Simulation summary

BiLiSr(100) slab in P4/nmm, #129, 9.6 Å film by HSE06 hybrid DFT → E_vac − E_CBM 2.74 eV
Br6Cs3La(100) slab in C2/c, #15, 1.5 Cs (out of 2 Cs) termination above 2 Br, from the bulk band edges by r2SCAN+rVV10 → E_vac − E_CBM 1.08 eV
Ga2AlAs3 in Cc, (010) surface, 3.5 Å film by r2SCAN meta-GGA → E_vac − E_CBM 3.25 eV
defect spinel O8Ti3Zn2(210) slab, O (out of TiO) termination above O, Zn, TiO3, Ti (out of TiO) and 3 O, from the bulk band edges by r2SCAN meta-GGA → E_vac − E_CBM 4.75 eV
GeO4Sr2(010) slab in P21/m, #11, 14.6 Å film by r2SCAN meta-GGA → E_vac − E_CBM 2.15 eV
Ag2CdSe2SiTe2(110) slab in C2, #5, half a layer of Cd termination above Te, from the bulk band edges by HSE06 hybrid DFT → E_vac − E_CBM 4.22 eV
double perovskite Cl6Cs2LiLu(110) slab, half a layer of Cl termination above Cs2LiLuCl2, from the bulk band edges by r2SCAN+rVV10 → E_vac − E_CBM 2.14 eV
CuMnCrO4 in Imma, (011) surface, ending in Cu over 3 O, from the bulk band edges by HSE06 hybrid DFT → E_vac − E_CBM 6.03 eV
Cs3Zr7BCl20 in R-3c, (0001) surface, ending in 5 Cl (out of ZrCl12) over 3 Zr, Cs3BCl6, Cl, 3 Zr and ZrCl12, from the bulk band edges by HSE06 hybrid DFT → E_vac − E_CBM 3.80 eV
B2F2O3Sn in P31m, #157, sheet, 1 layer by optB86b-vdW (remark: doubtful) → E_vac − E_CBM 6.44 eV
Nd2O7Pt2(331) slab in Fd-3m, #227, 2 O termination above O, from the bulk band edges by r2SCAN meta-GGA (remark: 4f levels left out) → E_vac − E_CBM 4.07 eV
MgZn2Se3 in Cc, (010) surface, ending in MgZnSe2 over MgZnSe2, from the bulk band edges by HSE06 hybrid DFT → E_vac − E_CBM 3.62 eV